## AgBa2Sb2 [C2/m]
r2SCAN+rVV10 results
Fermi-level density of states: 0.013 per eV per atom